NbSn3S8 (space group P3m1) / rVV10 / near-Fermi-level density of states (DOS, window half-width ≈ 0.4 eV) 0.230 states/eV per atom
Hf6ZrC3N4 (space group C2/m), neutral Hf monovacancy (next to 6 C), 42-atom supercell / DFT (LDA) / near-Fermi-level density of states (DOS, window half-width ≈ 0.4 eV) 0.249 states/eV per atom
LaYBiTe (space group R3m), neutral Bi antisite on the Y site, 52-atom supercell / SCAN+rVV10 / near-Fermi-level density of states (DOS, window half-width ≈ 0.4 eV) 0.426 states/eV per atom
Sc2HfZn6 (space group P6/mmm), neutral Sc-on-Zn antisite, 27-atom cell / r²SCAN+SOC / near-Fermi-level density of states (DOS, window half-width ≈ 0.4 eV) 0.554 states/eV per atom